Task: estimate the r²SCAN result for tetragonal Ba2Mn3Sb2Te2 (P-4m2, no. 115).
Answer: volume of the conventional unit cell (Z = 1) 279.8 Å³

Task: estimate the r²SCAN result for cubic PdB (P213, no. 198).
Answer: volume of the conventional unit cell 92.00 Å³ and number of atoms in the cell 8

Task: estimate the rSCAN result for cubic Ba3CaAu (Pm-3m, no. 221).
Answer: volume of the conventional unit cell (Z = 1) 274.6 Å³

Q: What does r2SCAN+rVV10 give for rhombohedral Li2PbGeCl6 (R3, no. 146)?
A: The volume of the conventional unit cell (hexagonal axes) is 708.9 Å³, the number of atoms in the cell is 30 and the volume per atom is 23.63 Å³.

Task: estimate the MS2 result for tetragonal YCuGa5 (P4/mmm, no. 123).
Answer: volume of the conventional unit cell 123.0 Å³, number of atoms in the cell 7 and volume per atom 17.57 Å³

Q: What does SCAN give for tetragonal RbMnTe2 (I-4m2, no. 119)?
A: The volume of the conventional unit cell (8 atoms) is 276.6 Å³ and the volume per atom is 34.57 Å³.

Q: What does PET-OMat-S (machine-learned potential) give for tetragonal Nb2Mn (I4/mmm, no. 139)?
A: The volume of the conventional unit cell (6 atoms) is 95.31 Å³ and the volume per atom is 15.89 Å³.

Task: estimate the PBEsol result for B2 NiMn.
Answer: volume of the conventional unit cell (2 atoms) 23.64 Å³

Q: What does rigid-ion Morse (force field) give for Ba2CoSi2O7 (P-421m)?
A: The volume of the conventional unit cell (Z = 2) is 377.1 Å³.

Q: What does Stillinger-Weber (force field) give for tetragonal CdHgTe2 (P-4m2, no. 115)?
A: The volume of the conventional unit cell is 135.4 Å³, the number of formula units Z is 1 and the volume per atom is 33.84 Å³.

Task: estimate the MACE-MPA-0 (machine-learned potential) result for monoclinic NiCu2Sn4 (C2/m, no. 12).
Answer: volume of the conventional unit cell 273.1 Å³ and number of formula units Z 2

Q: What does LDA give for SiC (Amm2)?
A: The volume of the conventional unit cell is 168.5 Å³ and the number of formula units Z is 8.

Task: estimate the r²SCAN result for orthorhombic La4Ni2InB6 (Cmmm, no. 65).
Answer: volume of the conventional unit cell 452.9 Å³ and number of atoms in the cell 26

Q: What does r²SCAN give for Ga2IrO5 (P2/m)?
A: The volume of the conventional unit cell is 357.1 Å³ and the number of atoms in the cell is 32.

Task: estimate the revTPSS result for cubic Ca2AlNbO6 (Fm-3m, no. 225).
Answer: volume of the conventional unit cell 461.4 Å³, number of formula units Z 4 and volume per atom 11.54 Å³

Task: estimate the PET-OMat-S (machine-learned potential) result for monoclinic Pt8GeSi7 (Pm, no. 6).
Answer: volume of the conventional unit cell 248.0 Å³ and number of formula units Z 1

Task: estimate the r2SCAN+rVV10 result for trigonal WHfS3Se (P3m1, no. 156).
Answer: volume of the conventional unit cell (6 atoms) 123.4 Å³ and volume per atom 20.57 Å³

Task: estimate the r²SCAN result for monoclinic LiV2N3 (C2/m, no. 12).
Answer: volume of the conventional unit cell (Z = 4) 199.4 Å³ and volume per atom 8.310 Å³

Q: What does LDA give for 2H-SnS2 (P-3m1)?
A: The volume of the conventional unit cell (Z = 1) is 64.72 Å³.

Q: What does r2SCAN+rVV10 give for tetragonal Cs2KZrOBr5 (I4mm, no. 107)?
A: The volume of the conventional unit cell (20 atoms) is 684.1 Å³ and the volume per atom is 34.20 Å³.

Task: estimate the r²SCAN result for ThCr2Si2-type BaPd2As2 (I4/mmm, no. 139).
Answer: volume of the conventional unit cell (Z = 2) 212.7 Å³

Q: What does r2SCAN+rVV10 give for cubic MgPtIn (F-43m, no. 216)?
A: The volume of the conventional unit cell (12 atoms) is 249.5 Å³.

Task: estimate the r2SCAN+rVV10 result for hexagonal FGT (P63/mmc, no. 194).
Answer: volume of the conventional unit cell (12 atoms) 234.1 Å³ and volume per atom 19.51 Å³

Q: What does PBEsol give for trigonal Hg6SSe4Te (P3m1, no. 156)?
A: The volume of the conventional unit cell (12 atoms) is 350.0 Å³.